Calculated properties

Compound & Space group & Functional & Result \\
\hline
Cs3AgO & P63/mmc & r2SCAN & volume of the unit cell 406.2 Å³; number of atoms in the cell 10 \\
Au5Hf & P-62m & revTPSS & unit cell volume (Z = 1) 104.2 Å³ \\
SnHgAg2SeS3 & Cm & PET-OMAD-S+D3(BJ) (machine-learned potential) & unit cell volume 380.9 Å³; number of atoms in the cell 16 \\
CuCoHfSi2 & I-4m2 & HSE06 & unit cell volume 135.5 Å³; number of atoms in the cell 10 \\